Computed values

- Ni2Al5 in C2/c: r2SCAN+DMFT at 600 K with a fixed double counting percentage of magnetic-ion-derived states at the poorer edge of the DMFT gap Eg, reported as 0 if Eg is zero or set by a wide band 0.00 %, electronic heat capacity coefficient by DMFT 4.2 mJ/(mol K²)
- Ni1 O4 Os1 in Cmmm: PBEsol+DMFT at 600 K percentage of magnetic-ion-derived states at the poorer edge of the DMFT gap Eg, reported as 0 if Eg is zero or set by a wide band 0.00 %, electronic heat capacity coefficient by DMFT 20.88 mJ/(mol K²)